Computed values

- trigonal GaAlAs2 (P3m1, trigonal): PBEsol conventional cell volume 272.9 Å³, number of atoms in the cell 12
- monoclinic Ga2Al2GeO8 (Cm, monoclinic): SevenNet-l3i5 (machine-learned potential) cell volume V (26 atoms) 280.2 Å³
- Cd3MgZn2Se5Te (Cm): PBEsol conventional cell volume (Z = 2) 643.3 Å³, volume per atom 26.80 Å³
- orthorhombic RbHo2Cu3S5 (Cmcm, orthorhombic): r2SCAN+rVV10 cell volume (44 atoms) 876.9 Å³, volume per atom 19.93 Å³
- orthorhombic Co5GaB2 (Immm, orthorhombic): r2SCAN (remark: doubtful: it relaxed to a cell whose proportions differ from the given one's by over 8%) volume of the conventional unit cell (Z = 2) 157.7 Å³
- Sr3Pb3Nb4S16 (C2/m): PBEsol volume of the unit cell 1376 Å³, number of formula units Z 2
- orthorhombic Ba2OBr2 (Ibam, orthorhombic): r2SCAN conventional cell volume (Z = 4) 635.8 Å³
- tetragonal IrTaO4 (I41md, tetragonal): r2SCAN+rVV10 volume of the conventional unit cell (24 atoms) 270.7 Å³
- monoclinic Sc2Zr2N3 (C2/m, monoclinic): r2SCAN unit-cell volume (Z = 2) 189.6 Å³, volume per atom 13.54 Å³
- cubic Ta3Rh (Pm-3n, cubic): r2SCAN unit cell volume 136.1 Å³, number of atoms in the cell 8, volume per atom 17.01 Å³
- tetragonal OsSn2 (I4/mcm, tetragonal): r2SCAN unit-cell volume (12 atoms) 238.0 Å³, volume per atom 19.83 Å³
- monoclinic rhodium germanide (P21/c, monoclinic): r2SCAN cell volume 116.6 Å³, number of formula units Z 4